Computed values

1. Ca2AgAl intermetallic [P4/mmm, tetragonal]: r²SCAN theoretical electronic band gap 0.00 eV
2. BaMgB2O5 [C2, monoclinic], +1% (100) biaxial strain: GGA-PBEsol theoretical electronic band gap 4.35 eV